Computed values

Formula, Space group, Functional, Result
BaAgGe, #44, r2SCAN, unit cell volume 318.1 Å³; number of atoms in the cell 12
TaVGe, I4/mmm, PBEsol, unit cell volume (12 atoms) 179.3 Å³
Mg2NbN3, #15, PET-OMat-S (machine-learned potential), unit cell volume (24 atoms) 302.2 Å³
Sr4GaBi4, P42/nmc, r²SCAN+rVV10, unit cell volume 651.1 Å³; number of atoms in the cell 18
Mo2Ge, #129, LDA, unit cell volume (6 atoms) 90.16 Å³; volume per atom 15.03 Å³
CsNa2BO3, #59, MACE-MPA-0 (machine-learned potential), unit cell volume 212.2 Å³; number of atoms in the cell 14
AgBiTeI2, #156, r²SCAN+D4, unit cell volume 186.6 Å³; number of atoms in the cell 5
TmScMn2C2, #115, r2SCAN, unit cell volume (Z = 1) 89.46 Å³
dihafnium nitride (Hf2N), #164, BEEF-vdW, unit cell volume (Z = 1) 46.88 Å³
Sr2PH, P3m1, PET-OMat-S (machine-learned potential), unit cell volume (Z = 1) 119.7 Å³
VSCl, I41md, r2SCAN, unit cell volume (24 atoms) 483.1 Å³
TaNb2P3, #8, PET-OMat-S (machine-learned potential), unit cell volume (Z = 4) 385.8 Å³
Ba4Ti3O10, #42, r2SCAN, unit cell volume 952.7 Å³; number of atoms in the cell 68
SrAgBi, P63/mmc, PET-OMAD-S (machine-learned potential), unit cell volume 174.1 Å³; number of formula units Z 2
TiSi3O8, #5, PBE, unit cell volume (24 atoms) 421.7 Å³
Ba4Co4SiGe3, #107, PET-OMAD-S (machine-learned potential), unit cell volume 629.1 Å³; number of atoms in the cell 24
Hf6CoS2, #189, PBEsol, unit cell volume 154.5 Å³; number of atoms in the cell 9; volume per atom 17.17 Å³
ThZn2, P6/mmm, PBEsol, unit cell volume 61.99 Å³; number of atoms in the cell 3; volume per atom 20.66 Å³
FrF4, #14, r2SCAN, unit cell volume 431.0 Å³; number of atoms in the cell 20; volume per atom 21.55 Å³
Ag2SnSbTe4, #10, PET-OMat-S (machine-learned potential), unit cell volume (Z = 1) 227.9 Å³; volume per atom 28.49 Å³
BaPtSi, #198, r2SCAN, unit cell volume 297.7 Å³; number of atoms in the cell 12; volume per atom 24.81 Å³
TlBiVCl6, #163, r²SCAN+U+rVV10, unit cell volume (Z = 2) 537.8 Å³
W6PtAg, #200, mBEEF, unit cell volume 122.9 Å³; number of atoms in the cell 8; volume per atom 15.37 Å³
Co5Al4Ge, P4/mmm, r2SCAN, unit cell volume 115.0 Å³; number of atoms in the cell 10